Computed values

compound  space group  functional  remark  result
LaRuGaN  P4/nmm  DFT-PBEsol  -  unit cell volume (Z = 2) 133.6 Å³
LaSc2Zn  P4/mmm  r²SCAN+D3(BJ)-ATM  -  volume of the conventional unit cell 97.02 Å³; number of atoms in the cell 4
Nd3As3Se2  C2/m  r²SCAN+rVV10  -  volume of the unit cell (16 atoms) 408.8 Å³
Ag2MoO4  Fd-3m  DFT-r2SCAN  -  cell volume (Z = 8) 803.6 Å³
L12 CrPd3  Pm-3m  mBEEF  not the ground state  cell volume V (Z = 1) 58.08 Å³
Ge2Sc2S5  P-3m1  rev-vdW-DF2  -  unit cell volume (9 atoms) 186.0 Å³
CaMnCoAs2  Cm  DFT-r2SCAN  -  volume of the unit cell (10 atoms) 200.8 Å³
L10 TiGa  -  PET-MAD-S 1.6 (machine-learned potential)  -  volume of the unit cell (Z = 1) 30.97 Å³